Calculated properties

Within MACE-MPA-0 (machine-learned potential), Pt4GeV (P-6m2) is found to have a cell volume V of 92.37 Å³ and a number of formula units Z of 1.